Cd2PCl (P3m1)
functional: SevenNet-0+D3(BJ) (machine-learned potential)
cell volume (4 atoms): 112.4 Å³

Pb2GeSe3 (C2/m)
functional: PET-OMAD-S (machine-learned potential)
unit cell volume: 313.2 Å³
number of atoms in the cell: 12
volume per atom: 26.10 Å³

Ba2LaTaO6 (R-3)
functional: BLYP
volume of the conventional unit cell (hexagonal axes): 513.3 Å³
number of formula units Z: 3

Ti12Al6CN5 (P-31m)
functional: PBEsol
volume of the unit cell (Z = 1): 312.0 Å³

TiCo2PdSi4 (Pm)
functional: PBEsol
conventional cell volume (8 atoms): 103.0 Å³

BaFeCoP2 (I-4m2)
functional: SevenNet-l3i5 (machine-learned potential)
unit cell volume: 180.1 Å³
number of atoms in the cell: 10

CuPt-ordered InAlP2
functional: PET-OMAD-S (machine-learned potential)
unit-cell volume (hexagonal axes): 273.9 Å³
number of formula units Z: 3

WMoS3Se (P3m1)
functional: SevenNet-l3i5+D3(BJ) (machine-learned potential)
cell volume: 107.8 Å³
number of formula units Z: 1
volume per atom: 17.96 Å³

Be2ZnSe3 (Cc)
functional: r2SCAN
unit cell volume: 454.2 Å³
number of formula units Z: 4

SrRhSi3 (I4mm)
functional: rev-vdW-DF2
unit-cell volume: 181.9 Å³
number of atoms in the cell: 10
volume per atom: 18.19 Å³

Al3CrO5(OH)2 (Cc)
functional: r2SCAN+U
cell volume V: 406.1 Å³
number of formula units Z: 4

CrFe2Co2B5 (P21/m)
functional: r2SCAN
unit cell volume: 159.2 Å³
number of formula units Z: 2

Mg3Ni2Ge (Fd-3m)
functional: r2SCAN
cell volume V (Z = 16): 1473 Å³

Hf2TiN (P63/mmc)
functional: TM
cell volume (Z = 2): 127.7 Å³

RuGe (Pnma)
functional: r2SCAN
unit cell volume: 117.8 Å³
number of atoms in the cell: 8

Fe3Sn (Fm-3m)
functional: PBE
cell volume: 217.6 Å³
number of atoms in the cell: 16

WTiIr2O8 (Cmm2)
functional: r2SCAN
unit cell volume (Z = 2): 263.6 Å³
volume per atom: 10.98 Å³

K2Cu2Te5 (Cmcm)
functional: r2SCAN+rVV10
volume of the unit cell (Z = 4): 1042 Å³
volume per atom: 28.95 Å³

Cu2ZnAl (Fm-3m)
functional: PBE
volume of the conventional unit cell: 210.1 Å³
number of formula units Z: 4

AgCd2InS4 (I-42m)
functional: SevenNet-l3i5+D3(BJ) (machine-learned potential)
unit cell volume: 395.6 Å³
number of formula units Z: 2

CdZn3S2Te2 (Pm)
functional: PET-MAD-S 1.6 (machine-learned potential)
cell volume V: 202.8 Å³
number of formula units Z: 1
volume per atom: 25.35 Å³

CaMgAu2 (P4/mmm)
functional: OFR2
volume of the conventional unit cell: 79.97 Å³
number of atoms in the cell: 4

CeWO3N (Cc)
functional: r2SCAN+rVV10
volume of the conventional unit cell (24 atoms): 331.4 Å³

ZrMn2Fe4Ga6 (Immm)
functional: r2SCAN
unit cell volume (Z = 2): 363.7 Å³

Cs3LaLu2S6 (C2/m)
functional: PET-OMat-S (machine-learned potential)
unit cell volume (24 atoms): 714.3 Å³

CsZn2HP2O8 (Cmce)
functional: r2SCAN
volume of the conventional unit cell: 817.6 Å³
number of formula units Z: 4

TiNbRu4Rh2Al4 (C2/m)
functional: HISS
unit cell volume: 326.8 Å³
number of atoms in the cell: 24
volume per atom: 13.62 Å³

TiIr (Cmcm)
functional: PBEsol
cell volume V (16 atoms): 233.4 Å³
volume per atom: 14.59 Å³

MgBeAs2 (C2/m)
functional: r2SCAN
cell volume: 289.4 Å³
number of formula units Z: 4
volume per atom: 18.09 Å³

rhombohedral germanium telluride
functional: HSE06
unit cell volume (hexagonal axes): 165.0 Å³
number of atoms in the cell: 6
volume per atom: 27.51 Å³

Hf2PtS4Se2 (P3m1)
functional: r2SCAN+D3(BJ)
conventional cell volume: 199.3 Å³
number of formula units Z: 1

Ca3Sn4Se7 (R3)
functional: r2SCAN+rVV10
unit-cell volume (hexagonal axes, 42 atoms): 1123 Å³
volume per atom: 26.73 Å³